Simulation summary

At the DFT-r2SCAN level, cubic CsBC$_{3}$ClF$_{9}$ (P2$_{1}$3) shows a K$_{0}$ of 9 GPa.
According to r2SCAN+D3(BJ)-ATM, rhombohedral Zn$_{5}$S$_{3}$SeTe (R3m) has an E$_{form}$ of -0.84 eV/atom.
At the DFT-r2SCAN level, Y3RhPd2In2Sn (Amm2) shows a 400–700 nm absorption cross section per volume of a sphere in water in the small-particle limit of 14 μm²/μm³ and a 700–1350 nm absorption cross section per volume of a sphere in water in the small-particle limit of 7.0 μm²/μm³.
According to DFT-r2SCAN, orthorhombic Ba$_{2}$PdH$_{4}$ (Pnma) has a theoretical bandgap energy of 1.87 eV.
According to DFT-r2SCAN, BaNb2N4 (Cc) has an energy above the hull (EAH) of 39 meV per atom, an E$_{coh}$ per atom of 6.02 eV/atom and a density of 4.65 g/cm3.
According to DFT-r2SCAN, orthorhombic Mg$_{8}$RhPd$_{2}$ (Immm) has an elastic constant C$_{44}$ of 40.8 GPa, an elastic constant C$_{55}$ of 48.4 GPa and an elastic constant C$_{66}$ of 37.4 GPa.
At the DFT-r2SCAN level, rhombohedral Mg$_{2}$InTaO$_{6}$ (R3) shows a strongest IR peak position of 466 cm⁻¹, an intensity of the strongest IR band of 1784 km/mol, a total intensity of the IR-active modes of 8948 km/mol and a wavenumber of the highest-lying longitudinal polar phonon of 781 cm⁻¹.
According to DFT-r2SCAN, scheelite-type KOsO$_{4}$ has a net magnetization of 0.00 μ_B/atom.
At the DFT-HSE06 level, triclinic YAgW$_{2}$O$_{8}$ (P$\bar{1}$) shows a theoretical bandgap energy of 3.00 eV.
According to r2SCAN+U, trigonal Sr$_{3}$Mn$_{2}$TaO$_{9}$ (P$\bar{3}$m1) has a bulk modulus divided by modulus of rigidity of 1.61, a speed of longitudinal sound waves of 7.05 km/s, a shear wave velocity of 4.10 km/s, a Debye-averaged speed of sound of 4.55 km/s, a Θ$_{D}$ of 592 K and a minimum phonon thermal conductivity of 1.6 W/m·K.
At the DFT-r2SCAN level, rhombohedral MnAu$_{8}$Zn$_{6}$ (R$\bar{3}$) shows an electronic density of states N(E$_{F}$) with SO coupling of 0.28 per eV per atom.
According to DFT-HSE06, Hf incorporated on the Al sublattice neighboring Hf incorporated on the Al sublattice in theta-Al$_{2}$O$_{3}$ (remark: the host may rearrange around Hf_Al–Hf_Al(-2)) has a μ$_{spin}$(q = -2) of 0 μ_B.
At the r2SCAN with HSE06 band edges level, Cr incorporated on the Li sublattice in monoclinic Li$_{4}$InAsO$_{6}$ (C2) (position 2a, x/a = 0, y/b = 0.67, z/c = 0) shows a (1+/0) level relative to the valence band maximum of 3.45 eV, a (1+/0) level's depth below the conduction band minimum of 1.44 eV, a (0/3−) level relative to the valence band maximum of 4.36 eV and a (0/3−) level's depth below the conduction band minimum of 0.54 eV.
At the r2SCAN+rVV10 level, orthorhombic BaY$_{4}$Te$_{6}$ (Cmcm) shows a worst-axis resistivity scaling figure of merit ρ$_{0}$ × λ of 256 ×10⁻¹⁶ Ω m².
According to DFT-r2SCAN, Ba2CuO2Cl (R-3m) (at 300 K) has a frequency ω at which the normalized cumulative κ$_{L}$ of 100 nm grains reaches 50% of 58 cm⁻¹ and a frequency ω at which the normalized cumulative κ$_{L}$ of 100 nm grains reaches 90% of 115 cm⁻¹.
At the r2SCAN+rVV10 level, a-AsTeSe (atomic ratio As:Te:Se = 28:65:7) (remark: a learned potential made the glass) shows a density of 5.37 g/cm3.
At the DFT-r2SCAN level, monoclinic K$_{2}$Re$_{3}$C$_{2}$N$_{2}$Se$_{5}$ (P2$_{1}$/c) shows an electron occupation of the 3p subshell per potassium atom of 6.0, a potassium 3p band centre (filled states only, valence band top at zero) of -14.08 eV, an electron occupation of the 5d subshell per rhenium atom of 5.6, a rhenium 5d band centre (filled states only, valence band top at zero) of -3.56 eV, an electron occupation of the 2p subshell per carbon atom of 2.5 and a carbon 2p band centre (filled states only, valence band top at zero) of -5.04 eV.
At the DFT-r2SCAN level, orthorhombic AgAu$_{6}$Al$_{2}$ (Amm2) shows an elastic constant C$_{11}$ of 146 GPa, an elastic constant C$_{12}$ of 78.7 GPa, an elastic constant C$_{13}$ of 88.8 GPa, an elastic constant C$_{22}$ of 101 GPa, an elastic constant C$_{23}$ of 85.5 GPa and an elastic constant C$_{33}$ of 150 GPa.
At the r2SCAN with HSE06 band edges level, vanadium incorporated on the Al sublattice in tetragonal AgAl$_{3}$As$_{2}$Se$_{2}$ (P$\bar{4}$m2) (2f site at (0.5, 0.5, 0.26)) (remark: further charges may be stable) shows an emission bandwidth at room temperature for hole capture by a center of charge -1 of 0.28 eV.
At the Boltzmann equation in PET-MAD, on a structure that the potential relaxed and DFT didn't level, tetragonal ZnGe$_{5}$As$_{2}$ (P$\bar{4}$m2) (temperature: 300) (remark: without scattering by electrons) shows a phononic thermal conductivity κ$_{ph}$ parallel to the crystallographic b axis at room temperature from the BTE with a machine learning potential (MLP) of 30.52 W/m·K and a c-axis κ$_{lat}$ at room temperature from Boltzmann transport with a machine-learned force field of 22.50 W/m·K.
According to HSE06+D3(BJ), trigonal Zr$_{3}$PtS$_{4}$Se$_{4}$ (P3m1) has an electron effective mass of 0.46 m0.
According to DFT-r2SCAN, orthorhombic Nb$_{2}$MnRh$_{3}$ (Cmmm) has an elastic constant C$_{11}$ of 253 GPa, an elastic constant C$_{12}$ of 157 GPa, an elastic constant C$_{13}$ of 179 GPa, an elastic constant C$_{22}$ of 275 GPa, an elastic constant C$_{23}$ of 178 GPa and an elastic constant C$_{33}$ of 358 GPa.
At the DFT-r2SCAN level, triclinic Cs$_{2}$Al$_{2}$O(AsO$_{4}$)$_{2}$ (P$\bar{1}$) shows a magnitude of the Al quadrupole coupling constant of 8.67 MHz, a maximum aluminum nuclear quadrupole resonance (NQR) frequency of 2.60 MHz, an electric field gradient (EFG) V$_{zz}$ at arsenic nuclei of -10.4 ×10²¹ V/m², an asymmetry parameter η of the As EFG tensor of 0.08, a magnitude of the As quadrupole coupling constant of 78.1 MHz and a maximum arsenic nuclear quadrupole resonance (NQR) frequency of 39.1 MHz.
At the DFT-HSE06 level, Sr2CrTaO6 (I4/m) shows a theoretical bandgap energy of 3.96 eV.
At the r2SCAN+rVV10 level, CsYZnTe3 (Cmcm) (at 300 K) shows a grain-interior phonon thermal conductivity parallel to a at 100 nm grain size of 1.5 W/m·K, a lattice thermal conductivity along the b axis within a single 100 nm grain of 0.44 W/m·K and a single-grain lattice thermal conductivity κ$_{l}$ (c axis, 100 nm grain) of 1.1 W/m·K.
At the DFT-r2SCAN level, orthorhombic Ba$_{4}$Al$_{3}$Sn (Pmm2) shows an electric field gradient (EFG) V$_{zz}$ at tin nuclei of 6.26 ×10²¹ V/m² and an asymmetry parameter η of the Sn EFG tensor of 0.91.
At the DFT-r2SCAN level, NiAs-type TiSb shows an α$_{V}$/3 at 100 K of 5.2 ppm/K, an α$_{V}$/3 at 200 K of 8.2 ppm/K, an α$_{V}$/3 at room temperature of 9.0 ppm/K, an α$_{V}$/3 at 400 K of 9.3 ppm/K, an α$_{V}$/3 at 500 K of 9.5 ppm/K and an α$_{V}$/3 at 700 K of 9.7 ppm/K.
According to SCAN+rVV10, trigonal AlPSiSe (P3m1) has a theoretical minimum direct band gap of 2.143 eV.
At the DFT-r2SCAN level, rhombohedral Sc$_{6}$IrO$_{12}$ (R$\bar{3}$) (at 600 kelvin) shows a frequency ω at which the normalized cumulative κ$_{L}$ of 100 nm grains reaches 50% of 84 cm⁻¹ and a frequency ω at which the normalized cumulative κ$_{L}$ of 100 nm grains reaches 90% of 314 cm⁻¹.
According to HSE06 + SOC, the AlGaSb (Al fraction 0.4375)/AlGaSb (Al fraction 0.5) heterojunction, pseudomorphic on In$_{0.25}$Al$_{0.75}$Sb(001) has a band offset CBM(Al$_{0.5}$Ga$_{0.5}$Sb) − CBM(Al$_{0.4375}$Ga$_{0.5625}$Sb) of 0.0684 eV, a band offset VBM(Al$_{0.4375}$Ga$_{0.5625}$Sb) − VBM(Al$_{0.5}$Ga$_{0.5}$Sb) of 0.0341 eV, a theoretical energy gap of Al$_{0.4375}$Ga$_{0.5625}$Sb of 0.880 eV and a theoretical energy gap of Al$_{0.5}$Ga$_{0.5}$Sb of 0.983 eV.
At the DFT-r2SCAN level, monoclinic Ti$_{2}$NbPd$_{8}$ (C2/m) shows a ħω_p (intraband, unscreened) of 2.94 eV, a minimum unscreened plasma energy over polarizations of 2.34 eV, a lowest bulk plasmon energy of 9.78 eV, an opaque-surface solar absorptance α$_{sol}$ of 42 %, a VLT (10 nm film) of 15 % and a spectral width of the indefinite-permittivity range of 0.00 eV.
At the DFT-r2SCAN level, tetragonal Sc$_{2}$MnRh$_{5}$B$_{2}$ (P4/mbm) shows a mean Sc Bader volume of 9.8 Å³, a mean Mn Bader volume of 11.1 Å³, a mean Rh Bader volume of 17.4 Å³ and a mean B Bader volume of 7.4 Å³.